Simulation summary

According to r²SCAN+rVV10, InSbSe [C2/m] has a volume of 28.4 Å3/atom.
According to r2SCAN, Sr$_3$Cu$_2$P$_4$ [C2/m] has a shear modulus G of 32.9 GPa, a Young modulus of 83.6 GPa, a Poisson's ratio of 0.27, a theoretical density of 4.39 g/cm³, a bulk modulus of 59.5 GPa and a Ranganathan–Ostoja-Starzewski anisotropy index of 1.1.
According to r²SCAN+U, CsRb$_2$V$_3$F$_{12}$ [P$\bar{1}$] has an average QTAIM charge of Cs of 0.93 e, an average QTAIM charge of Rb of 0.94 e, an average QTAIM charge of V of 2.12 e and an average QTAIM charge of F of -0.76 e.
At the r²SCAN+SOC level, CaAu$_2$Sn$_7$ [I4/mmm] (ε_[001] = +0.75%, uniaxial) shows a density of electronic states g(E) within roughly 0.2 eV on either side of the Fermi level of 0.422 states/eV per atom.